| crystal | space group | case | functional | remark | result |
|---|---|---|---|---|---|
| samarium zirconium fluoride (SmZrF₇) | P2₁, no. 4 | - | DFT-r2SCAN | signs depend on the cell's orientation | Pockels coefficient (r61) 0.08 pm/V; Pockels coefficient (r63) 0.03 pm/V |
| sodium calcium uranium fluoride (Na₂CaUF₈) | I4̄m2, no. 119 | - | r2SCAN+U shifted to the HSE06 gap | - | refractive index at long wavelengths 1.49; electronic permittivity 2.22; refractive index at 589 nm 1.50; birefringence at long wavelengths 0.014; birefringence at 589 nm 0.015; Abbe number 77 |
| elpasolite Rb₂KBiF₆ (100) | - | top layer KBiF₄, then F, from the bulk band edges | DFT-r2SCAN | - | surface electron affinity -0.91 eV |
| ordered ZnS₀.₅Se₀.₅ | P4̄m2, no. 115 | +0.8% biaxial strain parallel to (001) | DFT-HSE06 | - | calculated band gap 2.79 eV |